According to DFT (r2SCAN), Al3P2Sb in P3m1, #156 has a lowest ω_opt(Γ) (< 0 if imaginary) of 66.83 cm^-1, an orientation-averaged phonon thermal conductivity at 300 K of 35.34 W m⁻¹ K⁻¹, an in-plane (⊥ c) lattice thermal conductivity at 300 K of 43.21 W m⁻¹ K⁻¹, a c-axis phonon thermal conductivity κph at T = 300 K of 19.61 W m⁻¹ K⁻¹ and an average lattice thermal conductivity of the isotopically pure crystal at 300 K of 35.88 W m⁻¹ K⁻¹.

At the PET-OMat-S (machine-learned potential) level, VTaGe in I4/mmm shows a lowest ω_opt(Γ) (< 0 if imaginary) of 91.05 cm^-1.

At the r2SCAN+SOC level, negative charge carriers (e⁻) in LiGa in Fd-3m, #227 (remark: The undoped crystal's own electrons and holes change the coefficient by 10 μV/K or more up to 10²¹ per cm³ at 300 K, up to 10²¹ at 600 K and up to 10²¹ at 900 K, and the second set's often at heavier doping and lower temperature too. Those values hang on the overlap, and on giving electrons and holes the same relaxation time. r2SCAN can close a real gap. HSE06 gives these bands no gap) shows a 900 K Seebeck coefficient when doped to 1e+18 carriers per cubic centimeter of -11 uV/K, a 900 K Seebeck coefficient when doped to 1e+19 carriers per cubic centimeter of -12 uV/K, a 900 K Seebeck coefficient when doped to 1e+20 carriers per cubic centimeter of -21 uV/K and a 900 K Seebeck coefficient when doped to 1e+21 carriers per cubic centimeter of -79 uV/K.

At the DFT (r2SCAN) level, Na3Sc3ZrSe8 in R-3m shows a ⟨q_Bader⟩(Na) of 0.86 e, a ⟨q_Bader⟩(Sc) of 1.82 e, a ⟨q_Bader⟩(Zr) of 2.09 e and a ⟨q_Bader⟩(Se) of -1.27 e.

According to optB88-vdW, WP in P6_3/mmc, #194 (NiAs-type input structure) has a near-Fermi-level density of states (DOS, window half-width ≈ 0.2 eV) of 0.400 states/eV per atom, a ⟨vF⟩ of 6.516 10⁵ m/s and an energy relative to the Pnma phase of 41.72 meV per atom.

At the r2SCAN+rVV10 level, Zn2TeSe in I-42d, #122 shows an average linear thermal expansion coefficient at 300 K of 7.6 ppm/°C, a mean coefficient of linear thermal expansion from 300 to 1000 K of 8.1 ppm/°C, a fully quasi-harmonic thermal expansion coefficient at 300 K of 8.0 ppm/°C, a Grüneisen parameter γ at 300 K of 0.86, a thermal pressure slope αV·KT at 300 K of 1.3 MPa/K and a relative volume increase due to zero-point motion of 0.38 % of volume.

At the r2SCAN+SOC level, defect chalcopyrite HgGa2Se4 shows a ni at 900 K of 7.7e+15 cm⁻³.

According to hybrid DFT (HSE06), Sr6Ca2CuCo7O24 in P1, #1 has a calculated band gap in one spin channel of 1.69 eV.